GaSe [P63/mmc] by PBE => volume of the conventional unit cell (4 atoms) 86.03 Å³
monoclinic LaBC$_2$N$_2$ [C2/m] by r2SCAN => volume of the conventional unit cell 179.5 Å³, number of atoms in the cell 12
tetragonal Ca$_2$TiSnO$_6$ [P4mm] by PBEsol => volume of the conventional unit cell (10 atoms) 125.0 Å³
SrCaZrPtO6 [Pmmm] by PBEsol => volume of the conventional unit cell 130.3 Å³, number of atoms in the cell 10
monoclinic KLaMg$_4$P$_4$ [P2/c] by r2SCAN => volume of the conventional unit cell 464.2 Å³, number of formula units Z 2
tetragonal zinc gallium sulfide [I$\bar{4}$2m] by PBEsol => volume of the conventional unit cell 282.9 Å³, number of atoms in the cell 14
trigonal Cu$_2$MnTe$_2$ [P$\bar{3}$m1] by r²SCAN+rVV10 => volume of the conventional unit cell 229.5 Å³, number of atoms in the cell 10
monoclinic TlYO$_2$Br$_2$ [P2$_1$/m] by vdW-DF3-opt2 => volume of the conventional unit cell 282.4 Å³, number of formula units Z 2